Calculations on EuAg2SnSe4 [I222] with r2SCAN+rVV10 yield a unit-cell volume (Z = 2) of 414.7 Å³.
With r2SCAN+D4, we obtain for SbSe2Br7 [P-1] a unit cell volume of 681.6 Å³, a number of atoms in the cell of 20 and a volume per atom of 34.08 Å³.
Calculations on YScAl$_{2}$ [P4/mmm, No. 123] with vdW-DF-cx yield a cell volume (Z = 1) of 84.13 Å³.
With rVV10, we obtain for Zr$_{2}$NbWS$_{8}$ [Imm2, No. 44] a volume of the conventional unit cell of 506.6 Å³ and a number of atoms in the cell of 24.
Calculations on hafnium lead carbide MAX phase with PET-OMat-S (machine-learned potential) yield a unit cell volume of 145.7 Å³, a number of formula units Z of 2 and a volume per atom of 18.21 Å³.
With DFT (r2SCAN), we obtain for HgInAsSe [R3m, No. 160] a conventional cell volume (hexagonal axes) of 347.8 Å³, a number of atoms in the cell of 12 and a volume per atom of 28.98 Å³.
With SevenNet-l3i5 (machine-learned potential), we obtain for Sb$_{2}$Ga$_{2}$P$_{3}$Cl$_{3}$ [Pmm2, No. 25] a volume of the unit cell of 240.3 Å³, a number of formula units Z of 1 and a volume per atom of 24.03 Å³.
With DFT (r2SCAN), we obtain for cubic barium zirconate a cell volume (5 atoms) of 74.35 Å³.
With DFT (r2SCAN), we obtain for silicon monotelluride [R3m, No. 160] a unit-cell volume (hexagonal axes) of 151.9 Å³ and a number of atoms in the cell of 6.
Calculations on vacancy-ordered double perovskite Cs$_{2}$RuBr$_{6}$ with OFR2 yield a unit cell volume of 1164 Å³, a number of atoms in the cell of 36 and a volume per atom of 32.34 Å³.
With DFT (r2SCAN), we obtain for Tl$_{2}$Cu$_{2}$Se$_{3}$ [I4/mmm, No. 139] a volume of the conventional unit cell (Z = 2) of 329.6 Å³ and a volume per atom of 23.54 Å³.
Calculations on LiCuPu$_{2}$O$_{8}$ [Cmmm, No. 65] with r2SCAN+U yield a unit cell volume (24 atoms) of 286.3 Å³.